Calculated properties

Within HSE06, Ag1 Ba1 Se1 Te2 Y1 (Cmcm) is found to have a calculated minimum direct band gap of 2.00 eV, a calculated electronic band gap Eg with SOC included of 1.31 eV and a calculated minimum vertical band gap in the presence of SOC of 1.84 eV.